CaMgIn (space group #139) | r²SCAN | conventional cell volume (12 atoms) 339.5 Å³
BeCu2SiS4 (space group I-42m) | GGA-PBEsol | unit cell volume (Z = 2) 260.8 Å³
Tl3NbO4 (space group Imm2) | HSE | cell volume V 361.3 Å³ | number of formula units Z 2
ScNbO4 (space group #115) | PET-MAD-S 1.6 (machine-learned potential) | unit-cell volume 63.23 Å³ | number of atoms in the cell 6
AgMnBr4 (space group #12) | r2SCAN+U+rVV10 | unit cell volume 322.6 Å³ | number of atoms in the cell 12
CaZn2GaSi (space group #107) | HSE | volume of the unit cell (Z = 2) 187.0 Å³
LaTe3 (space group #11) | rev-vdW-DF2 | unit cell volume (Z = 2) 281.8 Å³
TiMoN (space group #123) | PET-OMat-S (machine-learned potential) | conventional cell volume 36.31 Å³ | number of atoms in the cell 3
Cd4OS3 (space group #31) | r²SCAN | unit-cell volume (16 atoms) 363.7 Å³
Rb3NaI8 (space group Cm) | GGA-PBEsol | unit cell volume 1121 Å³ | number of atoms in the cell 24 | volume per atom 46.69 Å³
LiY2Ru2I3 (space group #11) | r2SCAN+rVV10 | volume of the unit cell (Z = 2) 459.8 Å³
TlGaTe2 (space group #140) | r²SCAN | unit-cell volume 508.1 Å³ | number of formula units Z 4 | volume per atom 31.76 Å³
MgNiO2 (space group #47) | AM05 | cell volume 35.83 Å³ | number of atoms in the cell 4
HgZn2SSe2 (space group #8) | r2SCAN+D3(BJ)-ATM | unit cell volume (Z = 2) 279.6 Å³
TiO2 (space group #164) | r2SCAN+rVV10 | unit-cell volume 34.50 Å³ | number of atoms in the cell 3
Sr3Rh6As5 (space group Pmmn) | r²SCAN | volume of the conventional unit cell (28 atoms) 532.6 Å³ | volume per atom 19.02 Å³
Hf3Ti (space group Pm-3m) | RPBE | cell volume V 87.71 Å³ | number of atoms in the cell 4
Ti7In (space group #225) | MS-B86bl | volume of the unit cell (32 atoms) 569.0 Å³ | volume per atom 17.78 Å³
CaZnTi4O8 (space group #38) | MACE-MPA-0 (machine-learned potential) | cell volume 297.2 Å³ | number of atoms in the cell 28
Cu4Pt4Au (space group #44) | GGA-PBEsol | unit cell volume 246.9 Å³ | number of atoms in the cell 18
4H-Ge (space group #194) | LDA | unit cell volume (8 atoms) 174.4 Å³
ScIr2Cd (space group #225) | LDA | unit cell volume (16 atoms) 251.2 Å³
Zn2PCl (space group #115) | SevenNet-0 (machine-learned potential) | unit cell volume 99.42 Å³ | number of atoms in the cell 4
Cu4In4Se7S (space group Imm2) | GGA-PBEsol | unit cell volume (32 atoms) 758.3 Å³
GeGa4Te7 (space group P-3m1) | rev-vdW-DF2 | volume of the conventional unit cell (Z = 1) 319.4 Å³
CaPt3B (space group P4mm) | GGA-PBEsol | volume of the unit cell 77.04 Å³ | number of formula units Z 1 | volume per atom 15.41 Å³
Mg2CoCu3 (space group #166) | GGA-PBEsol | unit-cell volume (hexagonal axes, Z = 3) 243.6 Å³
CsTi9AlSn2Bi4 (space group #187) | r2SCAN+rVV10 | volume of the unit cell 409.0 Å³ | number of formula units Z 1
KLaNb2O6 (space group #123) | GGA-PBE | volume of the unit cell (10 atoms) 133.2 Å³
VTiSi4 (space group #22) | r²SCAN | unit cell volume (24 atoms) 317.2 Å³
Hf2WMoN4 (space group #12) | r²SCAN | unit-cell volume 174.0 Å³ | number of formula units Z 2
ZnN2O2F4 (space group #14) | r2SCAN+rVV10 | unit cell volume (Z = 2) 209.9 Å³